* Sn9Si (R3m): DFT (PBEsol) unit cell volume (hexagonal axes) 998.9 Å³, number of atoms in the cell 30